Task: estimate the r²SCAN with spin-orbit coupling result for Ac1 As1 (space group Fm-3m, No. 225).
Answer: inversion energy by r2SCAN (negative if inverted) 0.26 eV